Calculated properties

crystal & space group & system & method & calculated band gap Eg [eV] & measured \\
\hline
Sn1 Te1 & #62 & -3% equibiaxial strain in (100), other strain components zero & rVV10 & 0.00 & unstrained Sn1 Te1 (NaCl type, Fm-3m): band gap 0.18 eV (300 K) \\